First-principles data

- Hf2TiPd4As4 (space group Pm, monoclinic): r²SCAN nearest neighbours (Pd–As) 2.46 Å, nearest neighbours (Hf–As) 2.63 Å, nearest neighbours (Ti–As) 2.68 Å
- NiRh4Zn2Ge (space group P4/mmm, tetragonal): r²SCAN nearest neighbours (Rh–Ge) 2.57 Å, nearest neighbours (Rh–Zn) 2.57 Å, nearest neighbours (Ni–Rh) 2.58 Å
- tantalum pentoxide (space group Cm, monoclinic): r²SCAN nearest neighbours (Ta–O) 1.85 Å
- Li4Pr3Ge4 (space group Immm, orthorhombic): r²SCAN nearest neighbours (Ge–Ge) 2.52 Å, nearest neighbours (Li–Li) 2.61 Å, nearest neighbours (Li–Ge) 2.66 Å, nearest neighbours (Pr–Ge) 3.12 Å, nearest neighbours (Li–Pr) 3.14 Å
- La3MnGa3Ge2 (space group P-62m, hexagonal): r²SCAN nearest neighbours (Mn–Ga) 2.76 Å, nearest neighbours (Ga–Ge) 2.91 Å, nearest neighbours (La–Mn) 3.00 Å
- Co3CuSb12 (space group R-3, rhombohedral): r²SCAN nearest neighbours (Co–Sb) 2.51 Å, nearest neighbours (Cu–Sb) 2.64 Å
- Pm(SO4)F (space group Pnma): r²SCAN nearest neighbours (S–O) 1.45 Å, nearest neighbours (Pm–F) 2.27 Å
- C34H26Co2N8O10 (space group P-1, triclinic): r2SCAN+rVV10 nearest neighbours (O–H) 0.97 Å, nearest neighbours (C–H) 1.07 Å, nearest neighbours (C–O) 1.24 Å, nearest neighbours (C–N) 1.32 Å, nearest neighbours (C–C) 1.36 Å, nearest neighbours (Co–O) 1.93 Å
- Y8CP3Te4 (space group R-3m, rhombohedral): r2SCAN+rVV10 nearest neighbours (Y–C) 2.61 Å, nearest neighbours (Y–P) 2.77 Å, nearest neighbours (Y–Te) 3.08 Å
- Li2Ca2US6 (space group C2/m): r²SCAN nearest neighbours (U–S) 2.55 Å, nearest neighbours (Li–S) 2.56 Å, nearest neighbours (Ca–S) 2.79 Å
- ScRh2Sb (space group P4/mmm, tetragonal): r²SCAN nearest neighbours (Rh–Sb) 2.81 Å, nearest neighbours (Sc–Rh) 2.81 Å
- Gd2(CN2)NCl (space group Cmmm, orthorhombic): r²SCAN nearest neighbours (C–N) 1.22 Å, nearest neighbours (Gd–N) 2.23 Å, nearest neighbours (Gd–Cl) 3.16 Å